Simulation summary

[PBE] GaAlTeO6 [P312]: crystal density = 5.69 g/cm^3, energy above the convex hull of competing phases = 85 meV atom⁻¹, E_coh = 4.70 eV atom⁻¹